- CdSiSb2 (I-42d), O on Sb's site: r2SCAN+rVV10 with HSE06 band edges transition level above valence band (+1/-1) 0.28 eV, transition level below conduction band (+1/-1) 0.66 eV, transition level above valence band (-1/-3) 0.84 eV, transition level below conduction band (-1/-3) 0.10 eV